[DFT (r2SCAN)] Al₃Ir₂Pd in P4/mmm, no. 123: conventional cell volume = 82.38 Å³, number of formula units Z = 1
[hybrid DFT (HSE06)] Cu₄LiZr in F4̄3m, no. 216: volume of the unit cell = 340.3 Å³, number of formula units Z = 4, volume per atom = 14.18 Å³
[TM] GaS₅SrTa in C2/c, no. 15 (remark: doubtful: the cell isn't fully relaxed): volume of the unit cell = 733.0 Å³, number of atoms in the cell = 32, volume per atom = 22.91 Å³
[DFT (r2SCAN)] AlIr₂Sc₄ in R3̄m, no. 166: unit-cell volume (hexagonal axes) = 403.8 Å³, number of formula units Z = 3
[r²SCAN+U+rVV10] AsF₁₂GaMn in P1, no. 1: cell volume V (Z = 2) = 351.6 Å³, volume per atom = 11.72 Å³
[r²SCAN+rVV10] Mo₂SSe₃ in P6̄m2, no. 187: unit cell volume = 239.6 Å³, number of atoms in the cell = 12
[PET-MAD-S 1.6 (machine-learned potential)] Ag₄Pt₄Sc₃Y in Cm, no. 8: cell volume V = 444.1 Å³, number of formula units Z = 2
[WC] FeNiSb in P6̄2m, no. 189 (remark: not the ground state): unit cell volume = 131.2 Å³, number of atoms in the cell = 9
[DFT (r2SCAN)] CP₃Sc₈Se₄ in R3̄m, no. 166: unit cell volume (hexagonal axes) = 902.9 Å³, number of atoms in the cell = 48, volume per atom = 18.81 Å³
[r²SCAN+rVV10] C₂₄H₃₈N₈O₈ in P1̄, no. 2: cell volume (Z = 1) = 684.1 Å³
[rVV10] CCl₂Se₄ in Pna2₁, no. 33: cell volume V (Z = 4) = 708.3 Å³
[DFT (LDA)] Pb₂Se₃TeZn₂ in Fmm2, no. 42: cell volume V = 937.1 Å³, number of formula units Z = 4
[PET-OMat-S+D3(BJ) (machine-learned potential)] BaFeO₆Te in P312, no. 149: volume of the conventional unit cell = 136.9 Å³, number of atoms in the cell = 9
[r²SCAN+rVV10] CoPtCu2Au7O2 in R3m: cell volume (hexagonal axes) = 559.6 Å³, number of formula units Z = 3
[WC] O₂RbTl in R3̄m, no. 166: unit cell volume (hexagonal axes, Z = 3) = 202.6 Å³
[hybrid DFT (HSE06)] MgO₃Zr in R3̄, no. 148: cell volume (hexagonal axes, 30 atoms) = 347.1 Å³
[DFT-PBEsol] PrMo2Si2C in P4/mmm: conventional cell volume (6 atoms) = 94.99 Å³
[DFT-PBEsol] AlBiN₄Sc₂ in Pmmm, no. 47: cell volume (8 atoms) = 94.99 Å³
[DFT (r2SCAN)] Ba2Ti3Nb5O12 in P4mm: unit cell volume (Z = 1) = 279.8 Å³
[DFT (r2SCAN)] MnGeN2 in Pna21: volume of the unit cell = 189.4 Å³, number of formula units Z = 4
[r²SCAN+rVV10] CuNiTi₄ in P4/mmm, no. 123: unit cell volume = 88.18 Å³, number of atoms in the cell = 6, volume per atom = 14.70 Å³
[DFT-PBEsol] GeKSb in P3m1, no. 156: conventional cell volume = 92.78 Å³, number of formula units Z = 1
[DFT (r2SCAN)] AmF₈Rb₃ in I4/mmm, no. 139: volume of the unit cell = 457.2 Å³, number of formula units Z = 2
[MS1] O₃PdSr in P6₃mc, no. 186: unit cell volume (10 atoms) = 142.6 Å³
[DFT (r2SCAN)] C₂CeTa in Pmmn, no. 59: unit-cell volume = 121.8 Å³, number of formula units Z = 2
[DFT-PBEsol] infinite-layer LaNiO₂: unit cell volume = 50.57 Å³, number of atoms in the cell = 4
[DFT (r2SCAN)] BCCe in C2/m, no. 12: unit cell volume = 172.8 Å³, number of atoms in the cell = 12
[DFT (r2SCAN)] Ga₂LiSbSn in P4̄m2, no. 115: conventional cell volume = 121.6 Å³, number of atoms in the cell = 5, volume per atom = 24.32 Å³
[DFT (r2SCAN)] BaSnF6 in Fm-3m: unit cell volume = 758.2 Å³, number of formula units Z = 4
[r²SCAN+rVV10] AsAuCs₂ in Cmcm, no. 63: unit cell volume (Z = 4) = 565.9 Å³
[r²SCAN+SOC] AuSbSn in P4/nmm, no. 129: cell volume = 149.0 Å³, number of formula units Z = 2, volume per atom = 24.84 Å³
[AM05] geikielite (MgO₃Ti) in R3̄, no. 148: volume of the unit cell (hexagonal axes) = 307.3 Å³, number of atoms in the cell = 30, volume per atom = 10.24 Å³